| Formula | Symmetry | Method | Remark | Result | measured |
|---|---|---|---|---|---|
| dilithium tetraborate | I41cd | HSE06 | - | calculated direct gap E_g^dir 7.83 eV; bandgap calculated with spin–orbit coupling (SOC) 7.76 eV | optical gap = 7.3 eV (absorption edge) |
| Bi2F4O | R-3m | HSE06 | - | calculated direct gap E_g^dir 5.26 eV | - |
| FrI6U | C2 | r²SCAN+U | - | calculated direct gap E_g^dir 1.01 eV; bandgap calculated with spin–orbit coupling (SOC) 0.91 eV | - |
| LuMoO4 | C2/c | HSE06 | - | calculated direct gap E_g^dir 1.56 eV; density ρ 7.90 g cm⁻³; E_compound − E_competing phases 21 meV per atom | - |
| Rb2TcIBr5 | I4mm | HSE06 | - | calculated direct gap E_g^dir 2.29 eV | - |
| I2SiTm2 | R-3m | r²SCAN+rVV10 | 4f levels left out | calculated direct gap E_g^dir 0.65 eV; bandgap calculated with spin–orbit coupling (SOC) 0.12 eV; calculated smallest direct gap including spin–orbit coupling (SOC) 0.63 eV | - |
| thallous chloride | Pm-3m | PBE0 | - | calculated direct gap E_g^dir 3.58 eV; bandgap calculated with spin–orbit coupling (SOC) 3.24 eV; density ρ 6.84 g cm⁻³; E_compound − E_competing phases 35 meV per atom | smallest direct gap = 3.41 eV (CsCl structure, 4.2 K, X6+ to X6-), band gap = 3.25 eV (CsCl structure, 4.2 K, indirect, X6+ to R6-), density = 7004 kg/m³ (303 K) |
| F6FeSn2 | P21/c | HSE06 | - | calculated direct gap E_g^dir 3.52 eV; bandgap calculated with spin–orbit coupling (SOC) 3.49 eV | - |
| B5O26P7Pt | P2 | HSE06 | - | calculated direct gap E_g^dir 4.04 eV | - |
| antifluorite Li2Te | Fm-3m | LDA | - | calculated direct gap E_g^dir 3.29 eV | - |
| CaGa2Sb2O7 | R32 | HSE06 | - | calculated direct gap E_g^dir 4.53 eV | - |
| C14H14Cl2CuN2O | P21 | r²SCAN+rVV10 | - | calculated direct gap E_g^dir 1.51 eV | - |